Calculations on a neutral La vacancy in orthorhombic La3Pd4Zn4 (Immm) (4j, frac. coords. 0.5 0 0.37, μ_La at the La-rich limit) with r2SCAN yield a defect formation energy without geometry optimisation of 3.32 eV and a variation of the total magnetic moment of 0.0 Bohr magnetons. Calculations on a neutral Tb vacancy in tetragonal Tb2BiO2 (I4/mmm) (under terbium-rich conditions) with r2SCAN yield a defect formation energy without geometry optimisation of 9.12 eV. With r²SCAN+rVV10, we obtain for a neutral Cd vacancy in cadmium telluride (under cadmium-rich conditions) a defect formation energy without geometry optimisation of 3.18 eV and a variation of the total magnetic moment of 0.0 Bohr magnetons. Calculations on a neutral Ge vacancy in orthorhombic Ti3Ru4Ge (Pmmm) (under germanium-rich conditions) with r2SCAN yield a defect formation energy without geometry optimisation of 3.37 eV and a variation of the total magnetic moment of 0.0 Bohr magnetons.